First-principles data

Crystal  Symmetry  System  Functional  Bandgap to the lowest conduction state at the zone-edge wave vector (0, 1, 0) [eV]  Ec(k ≈ (0.6, 0, −0.59)) − E_VBM [eV]  Bandgap to the lowest conduction state at the zone-edge wave vector (0.5, 0.5, −0.5) [eV]
Cu₂SiSe₁.₅S₁.₅  Cc, #9  substitutionally disordered alloy  HSE06  2.15  2.29  2.31